BiCuRb5Sb [R3m, no. 160] by DFT-PBEsol -> atomic volume 39.8 Å³ per atom
Sr3CoNbO7 [Cm] by r2SCAN+U -> minimum niobium–oxygen bond distance d_min 1.89 Å, minimum cobalt–oxygen bond distance d_min 1.94 Å, minimum strontium–oxygen bond distance d_min 2.34 Å